| Compound | Symmetry | Theory | Result |
|---|---|---|---|
| Zr₂Ti₂BiSb | I4mm, #107 | r2SCAN-L | volume of the unit cell 254.9 Å³; number of formula units Z 2 |
| Sc3Mo2Si3 | P63/mcm | r2SCAN meta-GGA | volume of the unit cell 269.1 Å³; number of formula units Z 2 |
| Be₂Sn₂As₃P | C2, #5 | r2SCAN meta-GGA | volume of the unit cell 345.9 Å³; number of formula units Z 2 |
| Co₃Se₄O₁₀Cl₂ | C2/m, #12 | r2SCAN+U | volume of the unit cell 570.4 Å³; number of formula units Z 2 |
| wurtzite magnesium telluride | - | DFT (PBEsol) | volume of the unit cell 133.6 Å³; number of formula units Z 2 |
| Y₂Mo₃Ge₄ | P2₁/c, #14 | r2SCAN meta-GGA | volume of the unit cell 318.6 Å³; number of atoms in the cell 18 |
| Sc₂Sb₂S₃Te₃ | Cm, #8 | DFT (PBEsol) | volume of the unit cell 535.4 Å³; number of formula units Z 2; volume per atom 26.77 Å³ |
| Ti₂SiGe | Pmc2₁, #26 | DFT (PBEsol) | volume of the unit cell 120.7 Å³; number of formula units Z 2 |
| zinc silicon nitride | R3̄m, #166 | r2SCAN meta-GGA | volume of the unit cell (hexagonal axes) 102.8 Å³; number of formula units Z 3 |
| K₂AuAlI₆ | P4/mmm, #123 | WC | volume of the unit cell 374.4 Å³; number of atoms in the cell 10 |
| Eu₂Mg₄AgAu | Amm2, #38 | HSE06 hybrid DFT | volume of the unit cell (16 atoms) 418.8 Å³ |
| Cd6ZnTe7 | R3m | HSE06 hybrid DFT | volume of the unit cell (hexagonal axes) 1446 Å³; number of formula units Z 3; volume per atom 34.43 Å³ |